Calculated properties

CsKLiP [R3m] / HSE (remark: doubtful: two programs disagree under PBEsol) / unit cell volume (hexagonal axes): 455.6 Å³ / number of formula units Z: 3
BaO3 [Aea2] / r²SCAN / cell volume V: 268.6 Å³ / number of atoms in the cell: 16 / volume per atom: 16.79 Å³
Cu3SbSe4 [Fmm2] / GGA-PBE / volume of the unit cell: 776.4 Å³ / number of atoms in the cell: 32
breithauptite (nickel monoantimonide) / MACE-MPA-0 (machine-learned potential) / conventional cell volume (Z = 2): 71.00 Å³
WReS4 [P-6m2] / rev-vdW-DF2 / unit cell volume: 107.0 Å³ / number of formula units Z: 1
zinc-blende mercury(II) telluride / PET-OMat-S+D3(BJ) (machine-learned potential) / cell volume V (Z = 4): 281.4 Å³
ScTiCu4InGa [P4/mmm] / GGA-PBEsol / unit cell volume (8 atoms): 120.7 Å³
Zr6CrAs2 [P-62m] / SevenNet-0 (machine-learned potential) / unit cell volume: 182.4 Å³ / number of atoms in the cell: 9